Calculated properties

Crystal & Symmetry & Functional & Remark & Result \\
\hline
cadmium platinum fluoride (CdPtF6) & R-3, #148 & r²SCAN & - & max. phonon frequency 638 1/cm; highest zone-center longitudinal optical phonon frequency 636 1/cm; ⟨ωph⟩ 284 1/cm; first-moment Debye temperature 544 K; maximum phonon gap 213 1/cm; ZPVE 52.8 meV atom⁻¹ \\
Hf2TiNi2Pd2As4 & Pm, #6 & r²SCAN & may be too low, without LO-TO splitting & max. phonon frequency 302 1/cm \\
C10H12O14Y2 & P-1 & r2SCAN+rVV10 & - & max. phonon frequency 3505 1/cm; highest zone-center longitudinal optical phonon frequency 3505 1/cm; ⟨ωph⟩ 959 1/cm; first-moment Debye temperature 1840 K; maximum phonon gap 1319 1/cm; ZPVE 178.4 meV atom⁻¹ \\
potassium osmium fluoride (KOsF6) & R-3, #148 & r²SCAN & - & max. phonon frequency 680 1/cm; ⟨ωph⟩ 277 1/cm; first-moment Debye temperature 531 K; maximum phonon gap 314 1/cm; ZPVE 51.5 meV atom⁻¹; mass-specific isochoric heat capacity at 298 K 0.481 J g⁻¹ K⁻¹ \\